First-principles data

HfTiP (P31m), Mn substituting for Hf, 1 in 9 | SevenNet-0 (machine-learned potential) | substitution energy: 1.7 eV